First-principles data

NaCo2S4 [Pm, no. 6] was studied in r²SCAN, where its conventional cell volume (7 atoms) equals 126.8 Å³ and its volume per atom equals 18.12 Å³.

Within r²SCAN, HoPt3 [Pm-3m, no. 221] is found to have a conventional cell volume of 67.72 Å³ and a number of formula units Z of 1.

Within r²SCAN, LaBi2O4Cl [P4/mmm, no. 123] is found to have a conventional cell volume (8 atoms) of 143.1 Å³.

Na2Cu3O4 [Immm, no. 71] was studied in MACE-MPA-0 (machine-learned potential), where its conventional cell volume equals 207.2 Å³, its number of formula units Z equals 2 and its volume per atom equals 11.51 Å³.

Within EAM (force field), Pt7Cu [Fm-3m] is found to have a conventional cell volume of 463.3 Å³, a number of formula units Z of 4 and a volume per atom of 14.48 Å³.

Cs3SO4F [P-43m] was studied in r²SCAN, where its conventional cell volume equals 208.8 Å³ and its number of atoms in the cell equals 9.

Within r²SCAN, Nb3W5 [Cmmm, no. 65] is found to have a conventional cell volume (16 atoms) of 264.9 Å³.

CeCoSi [P4/nmm, no. 129] was studied in r²SCAN, where its conventional cell volume equals 111.4 Å³, its number of atoms in the cell equals 6 and its volume per atom equals 18.56 Å³.

Within HSE, Ba6ZnAu [I4/mmm, no. 139] is found to have a conventional cell volume of 790.5 Å³, a number of formula units Z of 2 and a volume per atom of 49.40 Å³.

rock salt KH was studied in DFT-LDA, where its conventional cell volume (Z = 4) equals 163.1 Å³.

Within HSE06+D3, ZrCl4 [P2/c] is found to have a conventional cell volume of 268.5 Å³, a number of atoms in the cell of 10 and a volume per atom of 26.85 Å³.

Na8PdBi7Sb2 [P4/mmm, no. 123] was studied in r2SCAN+rVV10, where its conventional cell volume (Z = 1) equals 478.3 Å³.